Computed values

Sc$_{5}$Sb$_{4}$Te (Immm) was studied in r²SCAN+rVV10, where its conventional cell volume equals 502.8 Å³ and its number of atoms in the cell equals 20.
YRuO$_{4}$ (P2$_{1}$/c) was studied in PBEsol, where its conventional cell volume (24 atoms) equals 280.8 Å³.